DFT results

ilmenite-type LiTaO3 (R-3) | r2SCAN | electron self-trapping energy 0.93 eV | depth of the self-trapped electron's level 2.37 eV | depth of the level of an electron self-trapped on Ta 2.37 eV
alpha-NaVO$_3$ | r2SCAN | electron self-trapping energy 0.69 eV | depth of the self-trapped electron's level 1.61 eV | depth of the level of an electron self-trapped on V 1.61 eV